First-principles data

| compound | symmetry | functional | result |
|---|---|---|---|
| cubic U-Co compound UCo | I2_13 | r2SCAN | volume of the unit cell (16 atoms) 245.2 Å³ |
| monoclinic MnFe7B8 (manganese iron boride) | Cm | PET-OMat-S (machine-learned potential) | conventional cell volume 256.8 Å³; number of formula units Z 2 |
| rhombohedral Pu7GeBr12 | R-3 | r²SCAN+U | conventional cell volume (hexagonal axes) 2198 Å³; number of atoms in the cell 60 |
| Li2VSiO5 | P4/nmm | r²SCAN+U | cell volume (18 atoms) 179.1 Å³ |
| IrNi3Ge2 | P3m1 | PET-OMat-S (machine-learned potential) | cell volume V (12 atoms) 153.5 Å³; volume per atom 12.80 Å³ |
| orthorhombic Na2CuO2 (sodium copper oxide) | Immm | r2SCAN | conventional cell volume 129.3 Å³; number of atoms in the cell 10 |
| orthorhombic Co3Cd2B2 (cobalt cadmium boride) | Cmmm | PET-OMat-S (machine-learned potential) | unit cell volume (14 atoms) 166.2 Å³ |
| orthorhombic Mn3Cu3GeAs2 | Pmmn | r2SCAN | unit cell volume (Z = 2) 266.6 Å³; volume per atom 14.81 Å³ |
| CaRu2C2 | Fddd | MACE-MPA-0 (machine-learned potential) | unit cell volume 547.1 Å³; number of atoms in the cell 40 |
| orthorhombic Pd-Pt-Au-Ag compound Pd2PtAu2Ag | Amm2 | PBEsol | cell volume V (12 atoms) 189.0 Å³ |
| orthorhombic Al3InO4Cl4 | Fmm2 | HSE06+D3(BJ) | volume of the conventional unit cell 750.4 Å³; number of formula units Z 4 |
| WPt5Cu4 | P4/mmm | PBEsol | unit-cell volume (10 atoms) 136.3 Å³; volume per atom 13.63 Å³ |
| β-GaN | - | TM | unit-cell volume 91.28 Å³; number of formula units Z 4 |
| cubic CsAlO2 (cesium aluminum oxide) | Fd-3m | r2SCAN | unit-cell volume 536.3 Å³; number of atoms in the cell 32 |
| hcp Cu | - | GFN1-xTB (tight binding) | volume of the conventional unit cell 28.01 Å³; number of atoms in the cell 2 |
| tetragonal Ti-Mn-Ru compound TiMnRu2 | P4/mmm | PBEsol | volume of the conventional unit cell 53.80 Å³; number of atoms in the cell 4 |
| orthorhombic K2Ag2TiSe4 (potassium silver titanium selenide) | C222 | HSE06 | cell volume V (18 atoms) 515.2 Å³ |
| monoclinic Ca2HgO2Cl2 | C2/m | PBEsol | unit cell volume 283.2 Å³; number of atoms in the cell 14 |
| CsCuUS3 | Cmcm | r²SCAN+rVV10 | conventional cell volume (24 atoms) 625.7 Å³ |
| C4H6I2N2Zn | Cmcm | HSE06+D3(BJ) | unit cell volume (Z = 4) 1005 Å³ |
| Mg2Cd4S3Te3 | P3m1 | PBEsol | unit cell volume (Z = 1) 343.6 Å³ |
| monoclinic SnPbGe10 (tin lead germanide) | Cm | PBEsol | unit cell volume 605.2 Å³; number of formula units Z 2 |
| monoclinic Ga4SnS7 (gallium tin sulfide) | Pc | B3LYP | unit cell volume 606.5 Å³; number of atoms in the cell 24; volume per atom 25.27 Å³ |
| tetragonal Mg3HgTe4 (magnesium mercury telluride) | I-42m | r²SCAN+rVV10 | unit-cell volume 538.9 Å³; number of formula units Z 2 |